Calculated properties

Crystal  Space group  Functional  ΔHf [eV per atom]
Na2CuO2  I4/mmm  SevenNet-l3i5 (machine-learned potential)  -1.06
KAlSi  F-43m  PET-OMat-S (machine-learned potential)  0.39